tetragonal zinc carbodiimide in #122
functional: G0W0@r²SCAN
computed excess of the least direct gap over the band gap by G0W0, before the exciton: 0.43 eV